DFT results

When SrCoTeO₅ (space group C2/c, #15) is calculated with r2SCAN+U, the Néel temperature is 20 K, the TMF is 28 K, the Weiss temperature is -28 K, the bandwidth of spin-wave excitations is 4.8 meV, the fastest spin-wave speed is 2.9 km/s and the velocity of the slowest spin waves is 1.2 km/s.
When BiMgO₂F (space group P4mm, #99) is calculated with r2SCAN+rVV10, the per-axis rms displacement of Bi atoms from equilibrium at 0 K is 0.031 Å, the per-axis rms displacement of Mg atoms from equilibrium at 0 K is 0.049 Å, the per-axis rms displacement of O atoms from equilibrium at 0 K is 0.055 Å and the per-axis rms displacement of F atoms from equilibrium at 0 K is 0.073 Å.